Within r²SCAN, AlPtLa (Pnma, #62) is found to have an unscreened Drude ħω_p of 2.62 eV, a smallest principal Drude plasma energy ħω_p of 2.10 eV, a position of the lowest plasmon resonance of 13.43 eV, a −ε_1/ε_2 at 633 nm of 0.05, a fraction of incident sunlight absorbed by an opaque specimen of 42 % and a daylight transmittance of a 10 nm film of 28 %.
Within r²SCANh, ScInGa2O6 (Imm2) is found to have a computed band gap E_g of 3.93 eV.
Within GGA-PBEsol, Cd₇MgSSe₇ (P3m1, #156) (-1.5% isotropic strain within the (0001) plane) is found to have a mean atomic volume of 27.0 Å^3/atom.
Within r²SCAN + spin-orbit coupling, Sn₂Zn₂SbP₃ (C2, #5) (remark: The undoped crystal's own electrons and holes change the coefficient by 10 μV/K or more up to 10¹⁸ per cm³ at 900 K, and the second set's often at heavier doping and lower temperature too. Those values hang on the gap, and on giving electrons and holes the same relaxation time. r2SCAN usually makes a gap too narrow. HSE06 gives these bands a gap of 1.00 eV) is found to have a S (undoped, 600 K) of -270 μV/K and a S (undoped, 900 K) of -163 μV/K.
RbPrS2 (R-3m) (at 600 K) was studied in r²SCAN+rVV10, where its heat-carrier mean free path (median) equals 11 nm, its median phonon group velocity (heat-carrying modes) equals 2.1 km/s and its median τ_ph (heat carriers) equals 5.3 ps.
CsGa₃Se₂O₆F₆ (P6₃mc, #186) (T/K = 600) was studied in r²SCAN, where its heat-carrier mean free path (median) equals 11 nm, its median phonon group velocity (heat-carrying modes) equals 1.9 km/s and its median τ_ph (heat carriers) equals 7.2 ps.
Within r²SCAN, CoSeS (Pmn21) is found to have a slope of ln(magnetic moment) vs. ln(volume) of 1.02 and a modulus of hydrostatic compression of 108 GPa.
Within r²SCAN+U+rVV10, FeTlKCl₅ (C2/c, #15) is found to have a hole mass 19° off the bc-plane normal of 1.8 m0, a m*_h,b of 8.8 m0 and a hole effective mass m_h* at 19° from [001] of 29 m0.
Within r²SCAN+U, CrNbO4 (I41md) (remark: without LO-TO splitting) is found to have a highest-frequency Γ mode without LO–TO splitting of 828 cm⁻¹.
an AlHg₂CuTe₄(110) slab (Pmn2₁, #31) (top layer CuTe, then HgTe, from the bulk band edges) was studied in HSE, where its surface electron affinity equals 4.20 eV.
Within r²SCAN, GaAlN2 (R-3m) (at 16 GPa) is found to have a length of lattice vector a of 2.869 Å, a c of 14.06 Å, a theoretical density of 6.198 g cm⁻³, an average nearest-neighbour interatomic distance of 2.015 Å, a smallest first-neighbour distance of aluminum of 2.000 Å and a longest Al–neighbour distance in the first coordination sphere of 2.000 Å.
Within r²SCAN, a Ru₂LaGeN(100) slab (Cmcm, #63) (5.9 Å thick film) is found to have a near-Fermi-level density of states (DOS, window half-width ≈ 0.2 eV) of 0.643 states/eV per atom.
Mg₂Ag₂F₇ (Fd3̄m, #227) was studied in r²SCAN, where its L* equals 25, its CIE a* equals -7, its CIELAB yellow-blue coordinate b* equals -3 and its chroma in the CIE L*a*b* colour space equals 8.
Within GGA-PBEsol, MgCu2-type Fe₂Y is found to have a formation enthalpy of -0.06 eV per atom.
Within r²SCAN, PdCuAl2 (P4/mmm) is found to have a magnitude of C_Q(Cu) of 6.21 MHz, a maximum copper nuclear quadrupole resonance (NQR) frequency of 3.11 MHz, an Al-site V_zz of -0.14 ×10²¹ V/m², an EFG asymmetry parameter η at the Al site of 0.00, a magnitude of C_Q(Al) of 0.482 MHz and a maximum aluminum nuclear quadrupole resonance (NQR) frequency of 0.145 MHz.
C4H4CdN10 (Pbcn) was studied in r²SCAN+rVV10, where its per-atom electron population of the occupied H(1s) states equals 0.5 and its mean energy of the filled hydrogen 1s states measured from the valence band edge equals -8.02 eV.
Within r²SCAN, Rb₂AgS₃C₃N₃ (P2₁/c, #14) is found to have a per-atom electron population of the occupied Rb(4p) states of 6.0, a mean energy of the filled rubidium 4p states measured from the valence band edge of -9.86 eV, a per-atom electron population of the occupied Ag(4d) states of 9.9, a mean energy of the filled silver 4d states measured from the valence band edge of -2.53 eV, a per-atom electron population of the occupied C(2p) states of 2.2 and a mean energy of the filled carbon 2p states measured from the valence band edge of -4.34 eV.
Zn₂Ru₄ZrGe (P4/mmm, #123) was studied in r²SCAN, where its ρλ along the worst axis equals 11.7 ×10⁻¹⁶ Ω m² and its degree of transport spin polarisation equals 5 %.
ZnGeN₂ (P2₁/c, #14) was studied in r²SCAN, where its vibrational frequency with the highest IR intensity equals 571 cm⁻¹, its infrared intensity I_IR of the strongest IR-active phonon equals 738 km/mol, its sum of infrared (IR) band intensities equals 3224 km/mol and its ω_LO,max equals 817 cm⁻¹.
Within r²SCAN, W2C (Pnnm) is found to have a L* of 79, a CIE a* of 4, a CIELAB yellow-blue coordinate b* of 5 and a chroma in the CIE L*a*b* colour space of 6.
Co₂CaAs₂ (I4/mmm, #139) was studied in r²SCAN, where its mean atomic volume equals 16.2 Å^3/atom.
CoV₂B₂ (P4/mbm, #127) was studied in r²SCAN, where its per-atom electron population of the occupied V(3d) states equals 3.9, its vanadium 3d band centre (filled states only, Fermi level at zero) equals -2.75 eV, its per-atom electron population of the occupied Co(3d) states equals 7.6, its cobalt 3d band centre (filled states only, Fermi level at zero) equals -3.17 eV, its per-atom electron population of the occupied B(2p) states equals 2.7 and its boron 2p band centre (filled states only, Fermi level at zero) equals -4.39 eV.
a SnCd₃₁Se₂₄S₈(100) slab (Cm, #8) was studied in r²SCAN, where its surface energy per unit area equals 0.33 J m-2.
GaCrMoC (P6₃mc, #186) was studied in r²SCAN, where its formation enthalpy equals -0.14 eV per atom.